Simulation summary

With r²SCAN+rVV10, we obtain for the AgInSeS (110) surface (Cc, no. 9) (terminated by Se over In, from the bulk band edges) a surface electron affinity of 5.10 eV.

Calculations on LaRhCuGaSn (P4/nmm) with r²SCAN yield a width of hyperbolic range of 0.00 eV and a mean interband ε2 from 800 to 2500 nm of 39.

Calculations on Ti3MoSi2Ge2 (Pmm2, no. 25) with HSE06 yield a density of states within about 0.2 eV of the Fermi level of 0.372 states/eV per atom.

With r²SCAN, we obtain for Cu5Au (P2/m) a volume of 12.5 Å³ per atom.

With Boltzmann equation in r²SCAN+rVV10, we obtain for ZnBe2Te3 (Imm2, no. 44) (temperature: 300) a mean lattice thermal conductivity in r2SCAN with dispersion forces at 300 K of 21.5 W/(m K), a lattice thermal conductivity in its worst direction at 300 K by the Boltzmann equation in r2SCAN of 18.97 W/(m K), a ratio of the best direction's lattice thermal conductivity to the worst's at 300 K by the Boltzmann equation in r2SCAN of 1.32, a mean width of the phonons, as a share of their frequency, at 300 K by the Boltzmann equation in r2SCAN of 0.57 % and a share of the lattice thermal conductivity that is tunnelling between modes at 300 K by the Boltzmann equation in r2SCAN of 0.31 %.

With r²SCAN, we obtain for FeSn3 (I4_1/acd, no. 142) a nearest neighbours (Fe–Fe) of 2.55 Å and a nearest neighbours (Fe–Sn) of 2.74 Å.

With r²SCAN+rVV10, we obtain for AgAlCl4 (I-4, no. 82) a shear modulus of 3 GPa and a Young's modulus of 9 GPa.

Calculations on a Nb_Hf center in Ca2HfO4 (Pbam, no. 55) with r²SCAN with HSE06 band edges yield an emission width at 300 K (hole capture at charge 0) of 0.73 eV.

Calculations on the GdNb3O6 (11-20) surface (P6_322, no. 182) with r²SCAN yield a surface energy of 1.78 J/m².

With r²SCAN+rVV10, we obtain for KCdPaCl6 (P-31c) a nearest neighbours (Pa–Cl) of 2.66 Å, a nearest neighbours (Cd–Cl) of 2.91 Å and a nearest neighbours (K–Cl) of 3.09 Å.

Calculations on Ba3Sn2 (P4/mbm, no. 127) with r²SCAN yield a volume of 43.2 Å³ per atom.

Calculations on electron transport in MgPtAu2O4 (P2/m, no. 10) with HSE06+SOC yield a Seebeck coefficient at 900 K (doping 1e+18 per cm³) of -180 μV/K, a Seebeck coefficient at 900 K (doping 1e+19 per cm³) of -474 μV/K, a Seebeck coefficient at 900 K (doping 1e+20 per cm³) of -299 μV/K and a Seebeck coefficient at 900 K (doping 1e+21 per cm³) of -131 μV/K.

Calculations on alpha-Ta2C (P-3m1, no. 164) (under biaxial strain of +1.6% in the (11-20) plane, other dimensions fixed) with r²SCAN yield a mean distance to the nearest neighbour of 2.201 Å, a shortest distance from C to its first shell of neighbours of 2.201 Å and a longest distance from C to its first shell of neighbours of 2.219 Å.

Calculations on Ge5Te6 (R-3m, no. 166) with HSEsol yield a calculated band gap of 0.00 eV.

Calculations on Na2ThBr5Cl (Cm, no. 8) with HSE06+D3(BJ) yield a bulk modulus of 14 GPa.

Calculations on Cd2Zn3S3Se2 (Imm2, no. 44) (+3% (010) biaxial strain) with r²SCAN yield a volume of 23.9 Å³ per atom.